formula, space group, theory, remark, result
orthorhombic ordered Sr0.5Ca0.5Au (001), #51, RPBE, -, hydrogen adsorption energy calculated with the RPBE functional -0.082 eV; ΔE_CO* (RPBE) -0.36 eV; H adsorption energy minus CO adsorption energy (RPBE) 0.28 eV
tetragonal Hg5Ta22Ti3 (001), #75, RPBE, -, hydrogen adsorption energy calculated with the RPBE functional -0.01 eV; ΔE_OH* (RPBE) 0.29 eV; H adsorption energy minus OH adsorption energy (RPBE) -0.30 eV
triclinic Br2Zr (100), #2, RPBE, relaxed again to a c axis 22% longer than its try's, hydrogen adsorption energy calculated with the RPBE functional -0.65 eV
hexagonal Er2FeIr3 (10-12), #194, RPBE, -, hydrogen adsorption energy calculated with the RPBE functional -0.75 eV; oxygen adsorption energy calculated with the RPBE functional -1.80 eV; hydrogen adsorption energy minus oxygen adsorption energy calculated with the RPBE functional 1.05 eV
rhombohedral CoFe3Si4 (10-11), #146, RPBE, -, hydrogen adsorption energy calculated with the RPBE functional -0.15 eV; ΔE_OH* (RPBE) -0.67 eV; H adsorption energy minus OH adsorption energy (RPBE) 0.52 eV